First-principles data

r²SCAN predicts that YCu3Si2 [Cmmm] has a volume of the unit cell of 174.7 Å³ and a number of formula units Z of 2.